DFT (r2SCAN) run on Fe5Al in Cmmm finished: energy above the hull (EAH) = 32 meV per atom, cohesive energy Ec = 4.59 eV atom⁻¹, DOS at EF = 0.53 per eV per atom, γ_bare = 7.44 mJ/(mol K²), theoretical density = 7.05 g/cm³
DFT (r2SCAN) run on Mg5Pd2Au in Pbam finished: energy above the hull (EAH) = 43 meV per atom, cohesive energy Ec = 3.05 eV atom⁻¹, DOS at EF = 0.28 per eV per atom, γ_bare = 5.36 mJ/(mol K²), theoretical density = 6.31 g/cm³, formation enthalpy with spin-orbit coupling = -0.536 eV atom⁻¹
DFT (r2SCAN) run on intermetallic Mg2Zr2Ir3 in R-3m finished: energy above the hull (EAH) = 51 meV per atom, cohesive energy Ec = 5.89 eV atom⁻¹, DOS at EF = 0.49 per eV per atom, γ_bare = 8.05 mJ/(mol K²), theoretical density = 10.38 g/cm³, formation enthalpy with spin-orbit coupling = -0.705 eV atom⁻¹
DFT (r2SCAN) run on intermetallic ZrTiCo in P4/nmm finished: energy above the hull (EAH) = 72 meV per atom, cohesive energy Ec = 5.23 eV atom⁻¹, DOS at EF = 0.85 per eV per atom, γ_bare = 6.03 mJ/(mol K²), theoretical density = 6.52 g/cm³
r2SCAN+rVV10 run on intermetallic Ba4RhCuZn2 in P-6m2 finished: energy above the hull (EAH) = 6 meV per atom, cohesive energy Ec = 2.99 eV atom⁻¹, DOS at EF = 0.61 per eV per atom, γ_bare = 11.52 mJ/(mol K²), theoretical density = 4.82 g/cm³
r2SCAN+rVV10 run on Ca8SbAs5 in I-4 finished: energy above the hull (EAH) = 50 meV per atom, cohesive energy Ec = 3.86 eV atom⁻¹, DOS at EF = 0.68 per eV per atom, γ_bare = 22.3 mJ/(mol K²), theoretical density = 3.75 g/cm³, formation enthalpy with spin-orbit coupling = -1.308 eV atom⁻¹
DFT (r2SCAN) run on Ba6Ag5Au in Cmmm finished: energy above the hull (EAH) = 37 meV per atom, cohesive energy Ec = 2.82 eV atom⁻¹, DOS at EF = 0.93 per eV per atom, γ_bare = 26.4 mJ/(mol K²), theoretical density = 6.44 g/cm³, formation enthalpy with spin-orbit coupling = -0.316 eV atom⁻¹
DFT (r2SCAN) run on intermetallic Fe3Ni12Ga in P4/mmm finished: energy above the hull (EAH) = 0.0 meV per atom, cohesive energy Ec = 4.71 eV atom⁻¹, DOS at EF = 0.53 per eV per atom, γ_bare = 19.8 mJ/(mol K²), theoretical density = 8.96 g/cm³
DFT (r2SCAN) run on intermetallic Sr2RhPt3 in R-3m finished: energy above the hull (EAH) = 0.0 meV per atom, cohesive energy Ec = 5.17 eV atom⁻¹, DOS at EF = 0.33 per eV per atom, γ_bare = 4.62 mJ/(mol K²), theoretical density = 12.19 g/cm³, formation enthalpy with spin-orbit coupling = -0.797 eV atom⁻¹
r2SCAN+rVV10 run on potassium cerium manganese sulfide K3Ce3MnS8 in R-3m finished: energy above the hull (EAH) = 69 meV per atom, cohesive energy Ec = 4.74 eV atom⁻¹, DOS at EF = 0.98 per eV per atom, γ_bare = 34.6 mJ/(mol K²), theoretical density = 3.42 g/cm³
DFT (r2SCAN) run on Ag3MnPd3O8 in C2/m finished: energy above the hull (EAH) = 99 meV per atom, cohesive energy Ec = 3.78 eV atom⁻¹, DOS at EF = 0.019 per eV per atom, γ_bare = 0.8 mJ/(mol K²), theoretical density = 6.73 g/cm³
DFT (r2SCAN) run on intermetallic Sc2MnAl3 in P63/mmc finished: energy above the hull (EAH) = 0.0 meV per atom, cohesive energy Ec = 4.18 eV atom⁻¹, DOS at EF = 0.55 per eV per atom, γ_bare = 7.86 mJ/(mol K²), theoretical density = 3.52 g/cm³
DFT (r2SCAN) run on titanium niobium germanide TiNb2Ge2 in P4/mbm finished: energy above the hull (EAH) = 21 meV per atom, cohesive energy Ec = 5.67 eV atom⁻¹, DOS at EF = 0.27 per eV per atom, γ_bare = 3.20 mJ/(mol K²), theoretical density = 7.67 g/cm³
DFT (r2SCAN) run on Y5AgAu4 in P4/mmm finished: energy above the hull (EAH) = 29 meV per atom, cohesive energy Ec = 4.52 eV atom⁻¹, DOS at EF = 0.52 per eV per atom, γ_bare = 12.2 mJ/(mol K²), theoretical density = 9.59 g/cm³, formation enthalpy with spin-orbit coupling = -0.825 eV atom⁻¹
DFT (r2SCAN) run on zirconium lead oxide Zr5Pb3O in P63/mcm finished: energy above the hull (EAH) = 39 meV per atom, cohesive energy Ec = 5.32 eV atom⁻¹, DOS at EF = 0.60 per eV per atom, γ_bare = 12.78 mJ/(mol K²), theoretical density = 9.84 g/cm³, formation enthalpy with spin-orbit coupling = -0.918 eV atom⁻¹
DFT (r2SCAN) run on barium yttrium ruthenium oxide Ba3YRu2O9 in P-3m1 finished: energy above the hull (EAH) = 11 meV per atom, cohesive energy Ec = 5.73 eV atom⁻¹, DOS at EF = 0.18 per eV per atom, γ_bare = 6.5 mJ/(mol K²), theoretical density = 6.70 g/cm³
DFT (r2SCAN) run on Sc2Hf6Zr in C2/m finished: energy above the hull (EAH) = 40 meV per atom, cohesive energy Ec = 5.74 eV atom⁻¹, DOS at EF = 0.82 per eV per atom, γ_bare = 17.46 mJ/(mol K²), theoretical density = 10.09 g/cm³, formation enthalpy with spin-orbit coupling = 0.027 eV atom⁻¹
DFT (r2SCAN) run on intermetallic CaCuAu4Ga2 in R-3m finished: energy above the hull (EAH) = 94 meV per atom, cohesive energy Ec = 3.51 eV atom⁻¹, DOS at EF = 0.32 per eV per atom, γ_bare = 6.08 mJ/(mol K²), theoretical density = 11.55 g/cm³, formation enthalpy with spin-orbit coupling = -0.352 eV atom⁻¹
DFT (r2SCAN) run on intermetallic Y2ScPt9 in P4/mmm finished: energy above the hull (EAH) = 5 meV per atom, cohesive energy Ec = 6.35 eV atom⁻¹, DOS at EF = 0.74 per eV per atom, γ_bare = 21.0 mJ/(mol K²), theoretical density = 16.39 g/cm³, formation enthalpy with spin-orbit coupling = -1.031 eV atom⁻¹
DFT (r2SCAN) run on intermetallic SrLa2Pt2 in P4/mbm finished: energy above the hull (EAH) = 83 meV per atom, cohesive energy Ec = 5.14 eV atom⁻¹, DOS at EF = 0.80 per eV per atom, γ_bare = 9.40 mJ/(mol K²), theoretical density = 9.06 g/cm³, formation enthalpy with spin-orbit coupling = -0.909 eV atom⁻¹
DFT (r2SCAN) run on copper manganese titanium sulfide Cu2MnTi3S8 in R-3m finished: energy above the hull (EAH) = 0.0 meV per atom, cohesive energy Ec = 4.71 eV atom⁻¹, DOS at EF = 0.29 per eV per atom, γ_bare = 9.7 mJ/(mol K²), theoretical density = 3.86 g/cm³
r2SCAN+rVV10 run on potassium neptunium zirconium sulfide K2NpZr2S6 in C2/m finished: energy above the hull (EAH) = 30 meV per atom, cohesive energy Ec = 5.24 eV atom⁻¹, DOS at EF = 0.39 per eV per atom, γ_bare = 10.0 mJ/(mol K²), theoretical density = 4.07 g/cm³, formation enthalpy with spin-orbit coupling = -1.844 eV atom⁻¹
DFT (r2SCAN) run on intermetallic BaSrSn in P-62m finished: energy above the hull (EAH) = 33 meV per atom, cohesive energy Ec = 3.12 eV atom⁻¹, DOS at EF = 0.016 per eV per atom, γ_bare = 0.12 mJ/(mol K²), theoretical density = 4.58 g/cm³, formation enthalpy with spin-orbit coupling = -0.760 eV atom⁻¹
DFT (r2SCAN) run on SrIrBN in P4/nmm finished: energy above the hull (EAH) = 75 meV per atom, cohesive energy Ec = 5.86 eV atom⁻¹, DOS at EF = 0.38 per eV per atom, γ_bare = 3.56 mJ/(mol K²), theoretical density = 8.82 g/cm³, formation enthalpy with spin-orbit coupling = -0.881 eV atom⁻¹
r2SCAN+rVV10 run on SrPtSb2 in P21/m finished: energy above the hull (EAH) = 54 meV per atom, cohesive energy Ec = 4.25 eV atom⁻¹, DOS at EF = 0.30 per eV per atom, γ_bare = 2.80 mJ/(mol K²), theoretical density = 8.22 g/cm³, formation enthalpy with spin-orbit coupling = -0.818 eV atom⁻¹
DFT (r2SCAN) run on Ca3Ni2Zn2Sb4 in P-3m1 finished: energy above the hull (EAH) = 98 meV per atom, cohesive energy Ec = 3.24 eV atom⁻¹, DOS at EF = 0.42 per eV per atom, γ_bare = 10.9 mJ/(mol K²), theoretical density = 5.42 g/cm³, formation enthalpy with spin-orbit coupling = -0.634 eV atom⁻¹
DFT (r2SCAN) run on lanthanum palladium silver antimonide La2Pd3AgSb4 in P-4m2 finished: energy above the hull (EAH) = 32 meV per atom, cohesive energy Ec = 4.18 eV atom⁻¹, DOS at EF = 0.36 per eV per atom, γ_bare = 8.4 mJ/(mol K²), theoretical density = 8.44 g/cm³, formation enthalpy with spin-orbit coupling = -0.851 eV atom⁻¹
DFT (r2SCAN) run on intermetallic Pd3ZnAl2 in P4/mmm finished: energy above the hull (EAH) = 15 meV per atom, cohesive energy Ec = 4.29 eV atom⁻¹, DOS at EF = 0.33 per eV per atom, γ_bare = 4.62 mJ/(mol K²), theoretical density = 8.60 g/cm³
DFT (r2SCAN) run on Hf2Ti4Ga3N3 in C2/c finished: energy above the hull (EAH) = 7 meV per atom, cohesive energy Ec = 5.83 eV atom⁻¹, DOS at EF = 0.37 per eV per atom, γ_bare = 10.3 mJ/(mol K²), theoretical density = 8.15 g/cm³, formation enthalpy with spin-orbit coupling = -1.297 eV atom⁻¹
DFT (r2SCAN) run on HfMoCr4 in F-43m finished: energy above the hull (EAH) = 229 meV per atom, cohesive energy Ec = 4.14 eV atom⁻¹, DOS at EF = 0.87 per eV per atom, γ_bare = 12.24 mJ/(mol K²), theoretical density = 9.72 g/cm³, formation enthalpy with spin-orbit coupling = 0.183 eV atom⁻¹
DFT (r2SCAN) run on intermetallic HoAu in Cmcm (remark: 4f levels left out) finished: energy above the hull (EAH) = 0.0 meV per atom, DOS at EF = 0.65 per eV per atom, γ_bare = 3.04 mJ/(mol K²), theoretical density = 12.99 g/cm³, formation enthalpy with spin-orbit coupling = -1.006 eV atom⁻¹
DFT (r2SCAN) run on strontium palladium arsenide SrPd4As6 in C2/c finished: energy above the hull (EAH) = 0.0 meV per atom, cohesive energy Ec = 3.80 eV atom⁻¹, DOS at EF = 0.03 per eV per atom, γ_bare = 0.8 mJ/(mol K²), theoretical density = 7.34 g/cm³